DFT results

At the HSE06 hybrid DFT level, CsBiZn2Cl8 (R-3) shows a theoretical electronic band gap of 4.54 eV.
At the HSE06 hybrid DFT level, Bi2La4S9 (Pnma) shows a theoretical minimum direct band gap of 1.70 eV, a theoretical E_g^SOC of 1.65 eV and a theoretical minimum direct band gap with spin-orbit coupling of 1.65 eV.